Calculated properties

According to r2SCAN, Y3SbO7 [P-1] has an energy separation ΔE to the next valence band of 0.00 eV.
At the r2SCAN level, PrZn2PN4 [I-42m] shows an energy separation ΔE to the next valence band of 0.56 eV.
At the r2SCAN level, Zn3Mo2O9 [P21/m] shows an energy separation ΔE to the next valence band of 0.37 eV.
At the r2SCAN level, Cd3BeS4 [I-42m] shows an energy separation ΔE to the next valence band of 0.00 eV.
At the r2SCAN level, ZrV2O7 [Pa-3] shows an energy separation ΔE to the next valence band of 0.00 eV.
According to r2SCAN, Cu2Ga2TeSe3 [C2] has an energy separation ΔE to the next valence band of 0.02 eV.
According to r2SCAN, Ca5Ge2N6 [C2/c] has an energy separation ΔE to the next valence band of 0.03 eV.
According to r²SCAN+rVV10, RbMg4Bi2As [P4/mmm] has an energy separation ΔE to the next valence band of 0.11 eV.
According to r²SCAN+rVV10, CdSnGe2Cl8 [P-1] has an energy separation ΔE to the next valence band of 0.63 eV.
According to r2SCAN, K3OsN3 [Cmcm] has an energy separation ΔE to the next valence band of 0.09 eV.
According to r2SCAN, thallium(I) borohydride (TlBH4) [Imm2] has an energy separation ΔE to the next valence band of 1.40 eV.
At the r2SCAN level, ScSnF5 [Immm] shows an energy separation ΔE to the next valence band of 2.87 eV.
At the r²SCAN+rVV10 level, C7H11O15S2Sc3 [P-1] shows an energy separation ΔE to the next valence band of 0.00 eV.
At the r2SCAN level, Ac2NHTe [I-4m2] shows an energy separation ΔE to the next valence band of 0.59 eV.
According to r²SCAN+rVV10, RbZnP [P-6m2] has an energy separation ΔE to the next valence band of 0.00 eV.
At the r²SCAN+rVV10 level, Ra2PoBr2 [P-3m1] shows an energy separation ΔE to the next valence band of 0.00 eV.
According to r²SCAN+rVV10, Ba3Ag2S4 [C2/m] has an energy separation ΔE to the next valence band of 0.01 eV.
At the r2SCAN level, RbZn4As3 [P4/mmm] shows an energy separation ΔE to the next valence band of 0.00 eV.
At the r2SCAN level, AgNb13O33 [C2] shows an energy separation ΔE to the next valence band of 0.23 eV.
At the r²SCAN+rVV10 level, Rb2HgPdBr6 [I4/mmm] shows an energy separation ΔE to the next valence band of 0.66 eV.
At the r2SCAN level, BaHfV2O8 [P-3m1] shows an energy separation ΔE to the next valence band of 0.11 eV.
At the r²SCAN+rVV10 level, C14H14N6O [Cc] shows an energy separation ΔE to the next valence band of 0.00 eV.
According to r²SCAN+rVV10, RbNaCaCl4 [Imma] has an energy separation ΔE to the next valence band of 0.00 eV.
At the r²SCAN+rVV10 level, SrYAgTe3 [Cmcm] shows an energy separation ΔE to the next valence band of 0.00 eV.
At the r²SCAN+rVV10 level, Cs2SnS4 [C2/m] shows an energy separation ΔE to the next valence band of 0.36 eV.
According to r2SCAN, Ca4SbAsO [I4mm] has an energy separation ΔE to the next valence band of 0.00 eV.
According to r2SCAN, BaAg2ZrF8 [P2/m] has an energy separation ΔE to the next valence band of 0.29 eV.
According to r2SCAN, K3TlSc2O6 [C2/m] has an energy separation ΔE to the next valence band of 0.00 eV.
According to r2SCAN, BaSr2CdO4 [Cmcm] has an energy separation ΔE to the next valence band of 0.00 eV.
According to r²SCAN+rVV10, C10H4ClNO2S2 [Pnma] has an energy separation ΔE to the next valence band of 0.00 eV.
According to r²SCAN+rVV10, KAuSe5 [Ibam] has an energy separation ΔE to the next valence band of 0.00 eV.
At the r²SCAN+rVV10 level, C8H5NO [P21/c] shows an energy separation ΔE to the next valence band of 0.00 eV.